{"compound": "tetragonal Mg30CrVO32", "space_group": "P4/mmm", "method": "r2SCAN+U shifted to the HSE06 gap", "refractive index for 589 nm light polarised normal to the c axis": 1.71, "n (E ∥ c, λ = 589 nm)": 1.72}
{"compound": "C8H4MnO4", "space_group": "P2/c", "method": "r2SCAN+rVV10 shifted to the HSE06 gap", "n(589 nm) at 10° from c": 1.60, "principal refractive index at 589 nm (35° from a)": 1.97, "refractive index n along [010] at λ = 589 nm": 2.00}
{"compound": "rhombohedral Li2CaMnI6", "space_group": "R3", "method": "r2SCAN+U+rVV10 shifted to the HSE06 gap", "refractive index for 589 nm light polarised normal to the c axis": 2.10, "n (E ∥ c, λ = 589 nm)": 2.11}
{"compound": "orthorhombic Na2BaBr4", "space_group": "Cmcm", "method": "r2SCAN+rVV10 shifted to the HSE06 gap", "n (E ∥ a, λ = 589 nm)": 1.80, "refractive index n along [010] at λ = 589 nm": 1.78, "n (E ∥ c, λ = 589 nm)": 1.78}
{"compound": "triclinic C13H13NO4", "space_group": "P-1", "method": "r2SCAN+rVV10 shifted to the HSE06 gap", "index of refraction at 589 nm along a principal axis tilted 26° from b": 1.53, "n(589 nm) at 9° from c": 1.96, "principal refractive index at 589 nm (30° from a)": 1.99}
{"compound": "tetragonal Ba2Se3", "space_group": "I4_1md", "method": "r2SCAN+rVV10 shifted to the HSE06 gap", "refractive index for 589 nm light polarised normal to the c axis": 2.57, "n (E ∥ c, λ = 589 nm)": 2.42}
{"compound": "orthorhombic Ba2Sn3Sb6", "space_group": "Pnma", "method": "r2SCAN+rVV10 shifted to the HSE06 gap", "n (E ∥ a, λ = 589 nm)": 4.68, "refractive index n along [010] at λ = 589 nm": 4.78, "n (E ∥ c, λ = 589 nm)": 4.99}
{"compound": "trigonal LaAgZnAs2", "space_group": "P3m1", "method": "r2SCAN shifted to the HSE06 gap", "refractive index for 589 nm light polarised normal to the c axis": 4.66, "n (E ∥ c, λ = 589 nm)": 4.79}